DFT results

Formula, Space group, Method, Result
AcNiSb, "F-43m, cubic", DFT (r2SCAN), energy of formation -0.77 eV per atom
BaZn2O3, "Immm, orthorhombic", "PBEsol, with HSE06's band energies", "acoustic phonons' share of the electrons' resistance, to the nearest 5% 0.00 %; momentum relaxation time of electrons 22 fs; electron mobility from full matrix elements, along the best axis 120 cm²/(V s); size of the Seebeck coefficient with 10¹⁸ electrons per cm³, by that model 300 μV/K; electrons' density-of-states mass on HSE06's bands 0.32 mₑ; weighted electron mobility, the mobility times the density-of-states mass to the power 3/2 22 cm²/(V s)"
MoFe4Ir, "F-43m, cubic", DFT (r2SCAN), volume 12.6 Å³ per atom
P42/nmc ZrO2(100) on Ia-3 Tm2O3(110), -, r2SCAN+rVV10, work of separation 3.29 J/m²; shortest distance across 2.08 Å; interface dipole 0.88 eV